Calculated properties

Formula	Symmetry	Theory	Remark	Net magnetic moment [μB/formula unit]
Rb7Li5Cd3Mn2Fe2Se14	C2, no. 5	r²SCAN+rVV10	-	0.00
YZr2Co9	R3m, no. 160	DFT-PBE	-	9.26
K2CdMnF6	P4/mmm, no. 123	DFT-r2SCAN	-	0.00
MgRu	P4/nmm	DFT-r2SCAN	-	0.00
MnSbTe	P3m1, no. 156	rev-vdW-DF2+SOC	other calculations of this phase find no net moment	2.73
TaNbVWTe8	Cm	r²SCAN+rVV10	another spin order may be lower	1.70
Mn2In3	P4/m, no. 83	PBEsol+SOC	not the ground state	7.21
Ba2IrBiO6	P-1, no. 2	DFT-r2SCAN	doubtful; other calculations of this phase find no net moment	2.0
Ca2FeAgO6	R-3, no. 148	MS-PBEl	another spin order may be lower	3.57
AuNO3	Cmcm, no. 63	DFT-r2SCAN	-	0.00
pyrochlore Ho2Ge2O7	-	DFT-r2SCAN	4f moments left out	0.00
brannerite-type MgV2O6	C2/m	r²SCAN+U	-	0.00
CuFeCl3Br	P1	DFT-HSE06	-	0.00
CsNiC2N2Br	I4/mmm, no. 139	DFT (LDA)	other calculations of this phase find no net moment	1.00
Rb2BeO2	P21/c, no. 14	DFT-r2SCAN	-	0.00
MgCdFe2S5	P3m1, no. 156	DFT-r2SCAN	-	0.00